* tetragonal LiMg$_{3}$S$_{3}$Cl (P4/mmm, tetragonal): r²SCAN unit cell volume 139.9 Å³, number of formula units Z 1
* orthorhombic Y$_{2}$SnSb (Cmcm, orthorhombic): r²SCAN unit cell volume 461.4 Å³, number of formula units Z 4
* tetragonal Zr$_{4}$CuAl$_{2}$ (I4mm, tetragonal): r²SCAN unit cell volume 269.1 Å³, number of formula units Z 2
* triclinic PtSnSb$_{2}$ (P-1, triclinic): r²SCAN+rVV10 unit cell volume 413.0 Å³, number of atoms in the cell 16
* monoclinic NaCu$_{2}$P (C2/m, monoclinic): GGA-PBEsol unit cell volume (Z = 4) 272.0 Å³
* hexagonal LiI (P6$_{3}$mc, hexagonal): DFT-LDA unit cell volume 119.6 Å³, number of formula units Z 2
* orthorhombic MgZrSc$_{5}$Sn (Amm2, orthorhombic): HISS unit cell volume 375.5 Å³, number of formula units Z 2
* InP: r²SCAN+rVV10 unit cell volume 203.9 Å³, number of formula units Z 4, volume per atom 25.49 Å³